First-principles data

Calculations on TiW₂AlC₂ (P6₃/mmc) with r2SCAN yield a unit-cell volume (12 atoms) of 144.8 Å³.

Calculations on MgIr₂Ga (Fm-3m) with r2SCAN yield a unit-cell volume (Z = 4) of 224.8 Å³.

Calculations on Be₂AlAsSe₂ (Pmn2₁) with r2SCAN+rVV10 yield a unit-cell volume (12 atoms) of 227.5 Å³.

Calculations on Cd₂SnGeP₂As₂ (C2) with PBEsol yield a unit-cell volume of 398.9 Å³ and a number of formula units Z of 2.

Calculations on K2GaNp3O12 (P-1) with r2SCAN+U yield a unit-cell volume of 311.8 Å³ and a number of atoms in the cell of 18.

Calculations on Y2W3O12 (C2/c) with r2SCAN yield a unit-cell volume of 916.6 Å³ and a number of formula units Z of 4.

With GFN1-xTB (tight binding), we obtain for ZrS (P4/nmm) a unit-cell volume (Z = 2) of 80.29 Å³.

Calculations on YMgPdIn (F-43m) with r2SCAN yield a unit-cell volume of 340.2 Å³ and a number of atoms in the cell of 16.

With r2SCAN, we obtain for Pb4MgTi2WO12 (I4/mmm) a unit-cell volume of 499.2 Å³ and a number of atoms in the cell of 40.

With r2SCAN, we obtain for Au2Ag3Cu2 (Cmmm) a unit-cell volume (Z = 2) of 220.8 Å³.

Calculations on NbRhPtAg (I-4m2) with HSE06 yield a unit-cell volume (8 atoms) of 123.7 Å³.

With HSE06, we obtain for WMoGe4 (P4/mmm) a unit-cell volume (6 atoms) of 89.34 Å³.